DFT results

| Formula | Symmetry | Method | Result |
|---|---|---|---|
| ZrV3Co2 | Fmm2, #42 | DFT (PBEsol) | cell volume V (24 atoms) 324.0 Å³ |
| AlGaP2 | P3m1, #156 | PET-MAD-S 1.6 (machine-learned potential) | conventional cell volume 81.72 Å³; number of atoms in the cell 4 |
| CaCd11Zn11BeO24 | P1, #1 | B3LYP | unit cell volume 686.9 Å³; number of atoms in the cell 48; volume per atom 14.31 Å³ |
| bcc elemental iron | - | DFT (PBEsol) | unit cell volume 22.01 Å³; number of atoms in the cell 2 |